Calculated properties

According to r2SCAN, CsAgGeF₆ in P312 has a hull distance of 23 meV/atom, a crystal binding energy relative to isolated atoms of 3.92 eV atom⁻¹ and a ρ of 3.93 g/cm^3.
According to r2SCAN with HSE06 band edges, a Tm-for-Ba substitution (Tm_Ba) in orthorhombic BaGeO₃ (remark: 4f levels left out) has a (1-/1+) transition level above the valence band of 4.07 eV and a (1-/1+) transition level below the conduction band of 1.42 eV.
At the r2SCAN with HSE06 band edges level, GdSi2 on InP(001) (remark: this method failed its lab check; 4f levels left out) shows a Schottky barrier to the conduction band of 0.25 eV and a Schottky barrier to the valence band of 1.08 eV.
According to rev-vdW-DF2, As2TeSe2 in R-3m has a computed band gap of 0.00 eV. In the lab, As2TeSe2 (amorphous) shows an optical gap of 1.01 eV (optical absorption edge).
According to r2SCAN, Sc₃BiTe₅Se in P2₁/m (remark: doubtful: the result may have an error that comes from the set-up or the analysis) has a d_avg (Te site to first-shell neighbours) of 3.040 Å.
According to r2SCAN shifted to the HSE06 gap + spin-orbit coupling, Ca₇H₁₂At₂ in P-6 has a refractive index n (λ → ∞) of 2.14, a high-frequency relative permittivity of 4.59, an index of refraction at 589 nm of 2.24, an optical birefringence (λ → ∞) of 0.030, a birefringence Δn at 589 nm of 0.046 and an Abbe number V_d of 16.
According to r2SCAN+rVV10, the (100) surface of Ba4P2S in I-42d has a specific surface energy of 0.67 J m-2.
According to r2SCAN, AgAu₂Al₃O₆ (100) in C2/m has a surface ionization potential (IP) of 4.68 eV.
At the r2SCAN+rVV10 level, a random alloy of Cd0.625Pb0.375S in P63/mmc (remark: The cell didn't keep the structure that is given, since the atoms of one kind of site moved 0.66 Å together, its atoms lie 0.49 Å (rms) from their sites and it was strained by 34%, so its values are those of a distorted form) shows an alloy mixing energy E_mix of -10.8 meV/atom, an interaction parameter of mixing Ω_mix of -0.093 eV per shared site, a ρ of 6.70 g/cm^3 and an excess volume relative to Vegard's law of -7.4 %.
At the r2SCAN level, NaNd₃GeS₇ in P6₃ (300 K) shows a wavenumber below which vibrational modes carry 50% of the heat current of 38 cm⁻¹ and a wavenumber below which vibrational modes carry 90% of the heat current of 92 cm⁻¹.
According to SevenNet-l3i5 (machine-learned potential), Y₂Pt₂Co in Immm (at p = 15 GPa) has a volume per atom of 18.2 Å³/atom.
According to r2SCAN+U and HSE06, CoTi₃Sn₂(PO₄)₆ in P1 has an ε_s of 12.4.
According to r2SCAN+rVV10, YSe3 in Cmcm has a modulus of elasticity in shear of 31.7 GPa, a Young's modulus E of 80.0 GPa, a Poisson's ratio of 0.26, a ρ of 5.86 g/cm^3, an inverse volume compressibility of 49.0 GPa and a universal anisotropy index A^U of 2.6.
At the r2SCAN level, LaMoB₄ (110) in Pbam shows a specific surface energy of 2.10 J m-2.
According to PBEsol, CaNiAg in Imma has a formation energy of -0.16 eV atom⁻¹.
At the G0W0 with spin-orbit coupling level, TlNbI3Br2Cl in P1 shows a computed band gap of 1.64 eV.